DFT results

At the GGA-PBEsol level, Sc$_{2}$V$_{3}$O$_{8}$(100) [No. 12] (film thickness 5.0 Å) shows a net magnetic moment of 0.38 μB/atom.
At the r²SCAN level, V$_{5}$MnRu$_{4}$ [No. 123] shows a mean spins with what they induce (Mn) of 2.17 μB.
According to r²SCAN, La$_{2}$Mg$_{4}$RhIr [No. 38] has a reflectance (450 nm) of 52 %, a reflectance (550 nm) of 53 %, a reflectance (633 nm) of 51 % and a reflectance (650 nm) of 51 %.
According to r²SCAN, Na$_{3}$Pu$_{3}$TeS$_{8}$ [No. 166] has a distance to the next valence band of its spin of 0.00 eV and a distance to the valence top of the other spin of 1.11 eV.
According to r²SCAN, Y$_{2}$PSe [No. 166] has an absorption of a small sphere in water (400 to 700 nm) of 9.3 μm²/μm³ and an absorption of a small sphere in water (700 to 1350 nm) of 25 μm²/μm³.
At the r²SCAN level, Sc$_{5}$NS$_{4}$ [No. 139] shows a wavelength (dip in reflectance) of 440 nm and a reflectance (dip in reflectance) of 9 %.
According to HSE, Cu4TiTe4 [I-42m] has a theoretical band gap of 1.57 eV.
At the r²SCAN level, Pb$_{2}$BiCu$_{3}$O$_{7}$ [No. 47] shows a volume of 13.1 Å³/atom.
At the r²SCAN level, Hf$_{2}$Zn$_{3}$In$_{3}$ [No. 47] shows a states at the Fermi level per eV per atom of its element (Hf 5d) of 0.65, a states at the Fermi level per eV per atom of its element (Zn 3d) of 0.009, a states at the Fermi level per eV per atom of its element (In 5s) of 0.012 and a states at the Fermi level per eV per atom of its element (In 5p) of 0.14.
At the r²SCAN level, Cs$_{4}$Pb$_{3}$Sn [No. 218] shows a volume of 51.0 Å³/atom.
At the PBEsol+SOC level, Na at the Ba position (site 1 of 3) in Ba$_{5}$Ta$_{4}$O$_{15}$ [No. 164] (site fraction 1/5) (remark: doubtful) shows a net spin moment of the cell of 0.532 μB and a largest spin moment on one atom of 0.040 μB.
According to r²SCAN, Mo$_{2}$MnB$_{2}$ [No. 71] has a mean spins with what they induce (Mn) of 2.22 μB.
At the r²SCAN level, FeTeSe [No. 31] shows a theoretical band gap of 0.00 eV.
At the HSE06 with spin–orbit coupling level, electrons as charge carriers in BiRhO$_{3}$ [No. 62] shows a Seebeck coefficient at 300 K (doping 1e+18 per cm³) of -601 μV/K, a Seebeck coefficient at 300 K (doping 1e+19 per cm³) of -404 μV/K, a Seebeck coefficient at 300 K (doping 1e+20 per cm³) of -212 μV/K and a Seebeck coefficient at 300 K (doping 1e+21 per cm³) of -73 μV/K.
At the r²SCAN+rVV10 level, CaLa2Se3 [P-3m1] shows a shear modulus of 36.0 GPa, a Young's modulus of 91.3 GPa, a Poisson ratio of 0.27, a density of 5.60 g/cm³, a hydrostatic bulk modulus of 65.6 GPa and a universal anisotropy index of 1.7.
According to r²SCAN+rVV10, Li(110) on Mo2B(101) (CuAl2 structure) has a work of separation of 2.41 J/m², a work of adhesion (at most twice the metal's surface energy) of 1.10 J/m², a contact angle of 0 degrees and a spacing of 1.69 Å.